First-principles data

Formula & Space group & Method & Seebeck coefficient with 10²¹ electrons per cm³ at 600 K, with scattering in proportion to the density of states [μV/K] & Seebeck coefficient with 10²¹ holes per cm³ at 600 K, with scattering in proportion to the density of states [μV/K] \\
\hline
monoclinic RbKCu2H4 & P2/c & Boltzmann transport with scattering in proportion to the density of states (r2SCAN's bands fitted to HSE06's, with spin-orbit coupling) & -17 & 115 \\